DFT results

When MoReS4 (C2/m) is calculated with r2SCAN+D3(BJ), the cell volume is 425.1 Å³ and the number of formula units Z is 4. When Pd4Ag5 (I4/mmm) is calculated with r2SCAN, the cell volume is 290.3 Å³, the number of atoms in the cell is 18 and the volume per atom is 16.13 Å³. We ran r2SCAN on monoclinic Ti3SnO8 (C2/m, #12) and found that its cell volume (24 atoms) is 261.1 Å³. When TaRh2 (P63/mmc) is calculated with HISS+SOC, the cell volume (6 atoms) is 88.92 Å³.